* Mg(10-10)–ML WSi2N4 interface: r2SCAN+rVV10 unrelaxed W_sep 0.235 J/m^2, vertical distance between the monolayer and the surface 3.495 angstrom, WF of the contact 3.678 eV, VL shift on addition of the two-dimensional layer -0.380 eV
* Bi(0001)–ML TiS3 interface: r2SCAN+rVV10 unrelaxed W_sep 0.334 J/m^2, vertical distance between the monolayer and the surface 3.191 angstrom, WF of the contact 4.309 eV, VL shift on addition of the two-dimensional layer 0.692 eV